First-principles data

- GeAsSe [Pnna]: r2SCAN + SOC valence-band spin-splitting energy 0.00 meV, valence-band linear Rashba/Dresselhaus spin-splitting coefficient 0.00 eV Å, conduction-band spin splitting 0.00 meV, conduction-band spin-splitting coefficient α 0.00 eV Å